First-principles data

Task: estimate the r2SCAN result for Hg5BeSe2Te4 in P3m1.
Answer: cell volume V (Z = 1) 375.9 Å³

Q: What does PBEsol give for Ba2N2C2S2ICl in Pm, no. 6?
A: The cell volume V is 247.5 Å³ and the number of formula units Z is 1.

Q: What does r2SCAN give for Y3IrGa3 in C2/m, no. 12?
A: The cell volume V is 613.5 Å³ and the number of formula units Z is 4.

Q: What does r2SCAN give for LaNbO4 in P-4m2?
A: The cell volume V is 75.50 Å³ and the number of formula units Z is 1.

Q: What does PBE give for Ta2Co in I4/mcm, no. 140?
A: The cell volume V (12 atoms) is 186.8 Å³.

Q: What does MACE-MPA-0 (machine-learned potential) give for BaSrZr2O6 in P4/mmm?
A: The cell volume V is 150.9 Å³ and the number of atoms in the cell is 10.

Task: estimate the PBE result for KNa2Cu3As2 in R-3m, no. 166.
Answer: cell volume V (hexagonal axes) 513.4 Å³, number of atoms in the cell 24 and volume per atom 21.39 Å³

Q: What does SevenNet-0 (machine-learned potential) give for La3Pd4Cu4 in Immm?
A: The cell volume V is 435.9 Å³, the number of atoms in the cell is 22 and the volume per atom is 19.81 Å³.

Task: estimate the r2SCAN result for LaSi2 in P6_3mc, no. 186.
Answer: cell volume V 139.3 Å³, number of formula units Z 2 and volume per atom 23.21 Å³

Task: estimate the HSE06 result for MgZn3Cd6S2Te8 in P1, no. 1.
Answer: cell volume V 617.9 Å³ and number of formula units Z 1

Q: What does PET-OMat-S (machine-learned potential) give for Ti5Cu3Ga2 in P3m1, no. 156?
A: The cell volume V is 155.3 Å³ and the number of formula units Z is 1.

Task: estimate the r2SCAN result for TaPdGe in P63mc.
Answer: cell volume V 95.31 Å³ and number of formula units Z 2

Task: estimate the r²SCAN+rVV10 result for RbMo2SbO8 in Pcca, no. 54.
Answer: cell volume V 766.6 Å³, number of formula units Z 4 and volume per atom 15.97 Å³

Q: What does r²SCAN+U+rVV10 give for BiNi2Re2SbO14 in P3, no. 143?
A: The cell volume V is 273.0 Å³ and the number of formula units Z is 1.

Task: estimate the GAM result for Cs4KCuO2S in P4/mmm, no. 123.
Answer: cell volume V 326.6 Å³, number of formula units Z 1 and volume per atom 36.28 Å³

Q: What does PBEsol give for CsHfI3 in P6_3/mmc, no. 194?
A: The cell volume V (Z = 2) is 374.1 Å³.

Task: estimate the r2SCAN result for Ba3Au4Al2 in C2/m, no. 12.
Answer: cell volume V 504.0 Å³, number of atoms in the cell 18 and volume per atom 28.00 Å³

Task: estimate the PBE+D3(BJ) result for LaCuOSe in P4/nmm, no. 129.
Answer: cell volume V 142.8 Å³ and number of atoms in the cell 8

Task: estimate the mBEEF result for HfRu6Sn in P4/mmm, no. 123.
Answer: cell volume V (8 atoms) 118.2 Å³

Task: estimate the r2SCAN result for La6RhZn in I4/mmm.
Answer: cell volume V (16 atoms) 500.0 Å³ and volume per atom 31.25 Å³

Task: estimate the PBEsol result for Zn6Se3TeS2 in P2, no. 3.
Answer: cell volume V 239.6 Å³ and number of atoms in the cell 12

Q: What does r²SCAN+rVV10 give for LuNiSi3 in Cmmm, no. 65?
A: The cell volume V (Z = 4) is 310.2 Å³.

Task: estimate the MACE-MPA-0 (machine-learned potential) result for TiZrSi2O8 in I-4, no. 82.
Answer: cell volume V 232.5 Å³ and number of atoms in the cell 24

Task: estimate the r2SCAN result for Cs2Co3NbS4 in C222, no. 21.
Answer: cell volume V 427.4 Å³ and number of atoms in the cell 20